Compound & Space group & Theory & Result \\
\hline
MgBeSi2N4 & P21 & r2SCAN & conventional cell volume 151.4 Å³; number of formula units Z 2 \\
B1 aluminium nitride & - & PBEsol & conventional cell volume 66.17 Å³; number of atoms in the cell 8; volume per atom 8.272 Å³ \\
Cr$_{2}$NbTiC$_{2}$ & #99 & SevenNet-0 (machine-learned potential) & conventional cell volume (Z = 1) 66.07 Å³; volume per atom 11.01 Å³ \\
Ir$_{6}$SrSiAs$_{3}$ & #187 & r2SCAN & conventional cell volume 173.2 Å³; number of atoms in the cell 11 \\
Mg$_{3}$Ge$_{2}$ZnO$_{6}$ & #6 & r²SCAN+rVV10 & conventional cell volume (12 atoms) 141.8 Å³ \\
Al$_{4}$MgLi$_{3}$ & #115 & PBEsol & conventional cell volume 134.3 Å³; number of formula units Z 1 \\
ZnTiCSe & R3m & PBE & conventional cell volume (hexagonal axes, 12 atoms) 216.7 Å³ \\
Sn$_{2}$TeS & #123 & r2SCAN & conventional cell volume 115.0 Å³; number of formula units Z 1 \\
TiZrTaSe6 & P3m1 & r²SCAN+rVV10 & conventional cell volume (9 atoms) 208.5 Å³; volume per atom 23.17 Å³ \\
SnGaNa & #216 & r²SCAN+rVV10 & conventional cell volume (12 atoms) 284.3 Å³ \\
AlGa$_{2}$As$_{3}$ & #156 & PET-OMAD-S+D3(BJ) (machine-learned potential) & conventional cell volume (6 atoms) 132.6 Å³; volume per atom 22.09 Å³ \\
Ga4NAs3 & R3m & PBE & conventional cell volume (hexagonal axes) 497.0 Å³; number of atoms in the cell 24 \\
AlAg$_{2}$NaF$_{6}$ & #225 & HSE06 & conventional cell volume 512.5 Å³; number of formula units Z 4 \\
Sb$_{2}$RuFeO$_{6}$ & #146 & PET-OMat-S (machine-learned potential) & conventional cell volume (hexagonal axes) 398.8 Å³; number of atoms in the cell 30; volume per atom 13.29 Å³ \\
zinc-blende BP & F-43m & r²SCAN, at 300 K with vibrations & conventional cell volume (8 atoms) 94.32 Å³ \\
PbBa$_{2}$O$_{3}$ & #14 & r2SCAN & conventional cell volume 504.5 Å³; number of formula units Z 4 \\